Calculated properties

At the GIPAW in r2SCAN-L, on the structure from r2SCAN level, hexagonal MgSiO3 in P63/mmc, hexagonal (element: Si) shows an average ²⁹Si chemical shift of -108 ppm and a maximum ²⁹Si NMR span Ω of 141 ppm.